| formula | space group | system | functional | calculated band gap [eV] |
|---|---|---|---|---|
| ZnSbO3F | Immm, #71 | - | HSE | 3.08 |
| TiPoO4 | Pnc2, #30 | - | r²SCANh | 3.94 |
| Cs2CaS2O8 | R-3m, #166 | - | HSE | 7.41 |
| ZrPt2S2Se4 | P3m1 | +3% shear strain between [11-20] and [1-100] | rev-vdW-DF2 | 0.00 |